Calculated properties

LiPt2 in Fd-3m, (331) surface
functional: r2SCAN
surface energy: 1.5 J m⁻²

monoclinic Ca8NiAu2 in C2/m
functional: r2SCAN
bare plasma frequency ω_pl: 2.70 eV
r.m.s. Fermi speed: 3.46 ×10⁵ m/s
resistivity–mean free path product (ρλ): 25.7 ×10⁻¹⁶ Ω m²
lowest Drude plasma frequency: 2.30 eV
maximum Drude plasma frequency: 3.13 eV
ρλ along the most favorable axis: 21.2 ×10⁻¹⁶ Ω m²

monoclinic hafnia in P21/c, Na_i
functional: HSE06
remark: further charges may be stable
zero-phonon line for hole capture in charge state 0: 5.38 eV
Franck–Condon shift for hole capture at charge 0: 0.92 eV
PL peak position for radiative hole capture by the 0 charge state: 4.46 eV
luminescence band width at 300 K for capture of a hole by the defect with charge 0: 0.62 eV

tetragonal Ba2SrAg3Bi4 in P-4m2
functional: r2SCAN+rVV10
Bi 6p PDOS per atom integrated over occupied states: 4.2
Bi 6p-band center vs. E_F (occupied states): -2.23 eV

monoclinic Ba3LaAl2O8 in P2/c
functional: r2SCAN
theoretical density: 5.19 g/cm^3

Ti3Pd4Al in Pmma
functional: r2SCAN
avg. Bader vol. (Ti): 10.5 Å^3
avg. Bader vol. (Pd): 20.3 Å^3
avg. Bader vol. (Al): 9.3 Å^3

tetragonal tribarium silicate in I4/mcm, H_i, in the growth that favours it most
functional: r2SCAN with HSE06 band edges
formation energy E_f of the defect with charge +1 for a Fermi level at the top of the valence band: -1.40 eV
formation energy E_f of the defect with charge -1 for a Fermi level at the top of the valence band: 5.54 eV

trigonal PbH2S2 in P-3m1
functional: r2SCAN+rVV10
c33: 20.54 GPa
c44: 10.32 GPa
Poisson's ratio (Hill): 0.340